Computed values

We ran HSE06 on monoclinic Cs₅Ce₂F₁₂ [C2/m] and found that its calculated band gap is 0.20 eV.
When tetragonal BaLaF₅ [P4/mmm] is calculated with HSE06, the electronic permittivity is 2.49, the refractive index is 1.58, the birefringence is 0.019, the reflectance below the gap is 0.050 and the electronic polarisability is 8.63 Å³ per formula unit.
When monoclinic Y₆SnP₂S₃ [C2/m] is calculated with r²SCAN, the elastic constant (C44) is 79.9 GPa, the elastic constant (C55) is 45.6 GPa, the elastic constant (C66) is 43.6 GPa, the elastic constant (C15) is 16.1 GPa, the elastic constant (C25) is -7.9 GPa and the elastic constant (C35) is -7.1 GPa.
When neutral V_As in orthorhombic Ca₂MgPAs [Cmc2₁] (30 atoms per supercell) is calculated with mTASK, the net spin moment of the cell is 1 μB and the largest spin moment on one atom is 0.055 μB.